formula	symmetry	theory	unit cell volume [Å³]	number of atoms in the cell
Mg4Al6O13	I-43m	DFT-r2SCAN	572.7	46